| formula | symmetry | functional | result |
|---|---|---|---|
| hexagonal Bi2Co3Mn3 | P-6m2 | r2SCAN | volume of the unit cell (Z = 1) 137.9 Å³ |
| tetragonal CdAg2GeTe4 | I-42m | PBE0 | volume of the conventional unit cell (16 atoms) 517.4 Å³ |